Calculated properties

r²SCAN predicts that CsRb₂Ag₃Bi₂ [R3̄m, rhombohedral] has a total spin moment of 0.00 μB/formula unit.
PW91 predicts that CuAuReCl₆ [R3, rhombohedral] (remark: another spin order may be lower) has a total spin moment of 3.00 μB/formula unit.
DFT-LDA predicts that CsSc₂S₃ [P3̄m1, trigonal] has a total spin moment of 0.00 μB/formula unit.
LDA (VWN) gives CrMn₂Ir [Fm3̄m, cubic] (remark: doubtful; another spin order may be lower) a total spin moment of 4.87 μB/formula unit.
r²SCAN+rVV10 predicts that IrSbS [Pca2₁, orthorhombic] has a total spin moment of 0.00 μB/formula unit.
PBE0 predicts that thorium tellurite [P2₁/c, monoclinic] has a total spin moment of 0.00 μB/formula unit.
r²SCAN gives Ba₂Zn₂As₃ [C2/m, monoclinic] a total spin moment of 0.00 μB/formula unit.
r²SCAN gives Mn2Co [I4/mmm] a total spin moment of 0.00 μB/formula unit.
r²SCAN gives Ni₃Zn₂Si [P4/mmm, tetragonal] a total spin moment of 0.00 μB/formula unit.
r²SCAN predicts that PuIr₃B₂ [P6/mmm, hexagonal] has a total spin moment of 0.00 μB/formula unit.
r²SCAN predicts that Zn₃Zr₂TiN₆ [P31m, trigonal] has a total spin moment of 0.00 μB/formula unit.
TM gives Mg₄TiAg₅ [P4/mmm, tetragonal] (remark: another spin order may be lower) a total spin moment of 1.04 μB/formula unit.